{"compound": "AlGaZnTi", "space_group": "Pmmm", "method": "r2SCAN meta-GGA", "quadrupole coupling size (Zn) [MHz]": 12.8, "highest NQR line (Zn) [MHz]": 3.67, "field gradient Vzz (Ga) [×10²¹ V/m²]": 7.06, "field gradient's asymmetry (Ga)": 0.06, "quadrupole coupling size (Ga) [MHz]": 29.2, "highest NQR line (Ga) [MHz]": 14.6}